Formula  Symmetry  Functional  Result
Ga2Al2As2PSb  P2, monoclinic  GGA-PBEsol  conventional cell volume 188.3 Å³; number of formula units Z 1
ordered In0.75Al0.25Sb0.75P0.25  Pmm2, orthorhombic  GGA-PBE  conventional cell volume (8 atoms) 255.1 Å³